K interstitial migration in HfO2 (polar orthorhombic, +1 charge state) was studied in DFT-r2SCAN (remark: this method missed its lab check), where its migration barrier along [1 0 0] equals 1.64 eV.
Within RPA+ on r2SCAN's orbitals, Si interstitial migration in BN (zinc-blende, neutral) (remark: At the highest saddle the closed shell isn't the lowest electronic state; r2SCAN's gap at that k-point is only 0.39 eV in one structure, and the RPA is unsure at small gaps; this method missed its lab check) is found to have a barrier to long-range migration in 3D of 5.95 eV.
Mn migration by the interstitial mechanism in SiGe (ordered zinc-blende, charge +1, unpaired electrons: 4) was studied in RPA+ on r2SCAN's orbitals (remark: r2SCAN's gap at that k-point is only 0.46 eV in one structure, and the RPA is unsure at small gaps), where its barrier to long-range migration in 3D equals 0.53 eV.